Computed values

orthorhombic SrMg$_3$Ga (#63) | PET-MAD-S 1.6 (machine-learned potential) (remark: doubtful: the cell and its end members may not have kept one structure) | mixing energy relative to SrGa$_4$ and SrMg$_4$ in the I4/mmm structure: -78.16 meV atom⁻¹